Simulation summary

With r²SCAN+rVV10 with HSE06 band edges, we obtain for hexagonal WSe2(0001)/tetragonal La2Pd2O5(100) a valence band offset of the film with respect to the substrate of 0.535 eV and a conduction band offset of the film with respect to the substrate of -0.910 eV.

With r²SCAN, we obtain for triclinic Gd4Zr3O12 in P-1 a conduction-band effective mass 20° off the ac-plane normal of 1.4 m0, a conduction-band effective mass at 23° from the c axis of 2.0 m0 and an effective mass of conduction electrons along a direction inclined 16° to the reciprocal lattice vector a* of 8.4 m0.

With HSE, we obtain for tetragonal SrIr2Si2 in I4/mmm a theoretical energy band gap of 0.0 eV.

With r²SCAN+rVV10 with HSE06 band edges, we obtain for N on Te's site in CsHoCdTe3 in Cmcm (site 8f at 0 0.38 0.54, in the growth that favours it most) a formation energy at the VBM for charge state +1 of 2.32 eV and a formation energy at the VBM for charge state -1 of 2.90 eV.

With r²SCAN with HSE06 band edges, we obtain for Mg on Ga's site in Zn2GaO2N in Cmc21 a (-/0) defect level above the top of the valence band of 1.18 eV and a (-/0) defect level below the bottom of the conduction band of 1.46 eV.

Calculations on grumiplucite (Bi2HgS4) with r²SCAN+rVV10 yield a centroid of the occupied S 3p PDOS (E_VBM = 0) of -2.22 eV.

With PBE0, we obtain for substitutional Ca on the Al site paired with the Al vacancy in wurtzite AlN in P6_3mc (remark: Ca_Al–v_Al(+2) can rearrange into a lower defect; the host may rearrange around Ca_Al–v_Al(+2); Ca_Al–v_Al(+1) can rearrange into a lower defect; the host may rearrange around Ca_Al–v_Al(+1); Ca_Al–v_Al can rearrange into a lower defect) a (+/2+) defect level above the top of the valence band of 1.07 eV.

With GFN1-xTB (tight binding), we obtain for rhombohedral In4AlP3As2 in R3m an average volume per atom of 26 Å³/atom.

Calculations on electrons in the conduction band of kotoite-type Mg3(BO3)2 with r²SCAN with spin–orbit coupling yield a S (600 K, doping 1e+18 cm⁻³) of -483 μV/K, a S (600 K, doping 1e+19 cm⁻³) of -288 μV/K and a S (600 K, doping 1e+20 cm⁻³) of -116 μV/K.

With HSE, we obtain for substitutional W on the Ta site in monoclinic GeTa2O6 in Cc (4a site at (0.33, 0.25, 0.03)) a (0/+) defect level above the top of the valence band of 2.06 eV, a (0/+) defect level below the bottom of the conduction band of 1.24 eV, a (-/0) defect level above the top of the valence band of 2.62 eV and a (-/0) defect level below the bottom of the conduction band of 0.68 eV.

Calculations on tetragonal PbZrO3 in P4mm with r²SCAN yield a powder d_eff of 6.06 pm/V, a max. d_SHG (all polarizations parallel) of 7.17 pm/V and a Miller's rule coefficient Δ of 0.065 pm/V.

Calculations on a cubic La(100)/cubic AlP(110) stack with r²SCAN+rVV10 with HSE06 band edges (remark: this method failed a lab check: a barrier's change between two metals on one substrate) yield an electron injection barrier of 0.62 eV and a hole injection barrier of 1.64 eV.